| compound | space group | method | remark | mean electron mass [electron masses] |
|---|---|---|---|---|
| tetragonal ordered BeSe$_{0.5}$Te$_{0.5}$ | I$\bar{4}$2d | SCAN+rVV10 | doubtful | 0.34 |
| CdIn2GeN4 | I-42m | TASK | - | 0.10 |
| monoclinic SmHoO$_2$Se | P2$_1$/m | r²SCAN | - | 0.70 |
| tetragonal Rb$_2$BaOsO$_4$ | I$\bar{4}$ | r²SCAN | - | 1.20 |
| triclinic C$_{13}$H$_{14}$BClN$_4$O$_4$ | P$\bar{1}$ | r²SCAN+rVV10 | - | 6.30 |
| rhombohedral ordered Mg$_{0.2}$Zn$_{0.8}$Se$_{0.4}$Te$_{0.6}$ | R3m | LDA | - | 0.09 |
| tetragonal CuScOS | P4/nmm | r²SCAN | - | 1.40 |
| trigonal Nb$_3$ICl$_7$ | P3m1 | r²SCAN+rVV10 | - | 6.70 |
| alpha-lanthanum disulphide | - | r²SCAN | - | 0.45 |
| tetragonal Ac$_2$Ti$_2$O$_5$S$_2$ | I4/mmm | r²SCAN | - | 0.96 |
| monoclinic SrZrGeO$_5$ | C2/c | r²SCAN | - | 0.57 |
| orthorhombic CdC$_{10}$N$_2$H$_8$Br$_2$ | Cmmm | r²SCAN+rVV10 | - | 4.50 |
| monoclinic caesium metaphosphate | P2$_1$/c | r²SCAN | - | 0.46 |
| rhombohedral Cd$_5$Hg$_2$Te$_7$ | R3m | r²SCAN | - | 0.04 |
| high-temperature monoclinic chromic iodide | - | r²SCAN+U+rVV10 | - | 2.10 |
| Fr2NaNiF6 | I4/mmm | r²SCAN+U | - | 9.80 |
| tetragonal BaBe$_2$PAs | I4mm | r²SCAN | - | 0.51 |
| cubic Pb$_2$YSbO$_6$ | Fm$\bar{3}$m | LDA | - | 0.30 |
| Ba4TbSbO8 | Cmmm | r²SCAN | - | 0.57 |
| rhombohedral ordered MgSn$_{0.5}$Ge$_{0.5}$O$_3$ | R3 | r²SCAN+D3(BJ) | - | 0.33 |
| cubic Mg$_4$TiSiO$_8$ | F$\bar{4}$3m | r²SCAN | doubtful | 3.91 |
| tetragonal ordered CdSn$_{0.5}$Si$_{0.5}$As$_2$ | I$\bar{4}$ | PBEsol+D3(BJ) | doubtful: the gap is so narrow that the bands may be inverted | 0.02 |
| trigonal Ca$_{10}$(PO$_4$)$_6$Te | P$\bar{3}$ | r²SCAN | - | 0.98 |
| tetragonal ordered Sr$_{0.8}$Ca$_{0.2}$F$_2$ | I4/m | r²SCAN | - | 0.54 |